First-principles data

When orthorhombic intermetallic Ti₃Mo₂Zn [Cmmm] is calculated with r2SCAN, the energy above hull is 23 meV/atom, the cohesive energy is 4.62 eV/atom, the states at Fermi level is 0.83 per eV per atom, the unenhanced Sommerfeld coefficient is 11.76 mJ/(mol K²) and the density is 7.12 g/cm³.
When Fe2VSe4 [C2/m] is calculated with r2SCAN+rVV10, the energy above hull is 60 meV/atom, the cohesive energy is 4.21 eV/atom, the states at Fermi level is 0.39 per eV per atom, the unenhanced Sommerfeld coefficient is 6.37 mJ/(mol K²) and the density is 5.93 g/cm³.
We ran r2SCAN on orthorhombic intermetallic ScZrAg [Cmcm] and found that its energy above hull is 46 meV/atom, its cohesive energy is 4.33 eV/atom, its states at Fermi level is 0.91 per eV per atom, its unenhanced Sommerfeld coefficient is 6.45 mJ/(mol K²) and its density is 6.41 g/cm³.
We ran r2SCAN on Ca5MgZn6 [Immm] and found that its energy above hull is 66 meV/atom, its cohesive energy is 1.94 eV/atom, its states at Fermi level is 0.60 per eV per atom, its unenhanced Sommerfeld coefficient is 17.0 mJ/(mol K²) and its density is 3.70 g/cm³.